Calculated properties

compound & space group & method & permittivity at 633 nm (ε1) & permittivity at 633 nm (ε2) \\
\hline
LaPtZn2Si & Imm2 & r²SCAN & -5.1 & 13 \\
CaNiBi2 & P4/nmm & r2SCAN+rVV10 & -7.8 & 8.6 \\
ScPd5Cu2 & Pbam & r²SCAN & -6.3 & 21 \\
Ca4InGa3 & Pmm2 & r²SCAN & -5.8 & 17 \\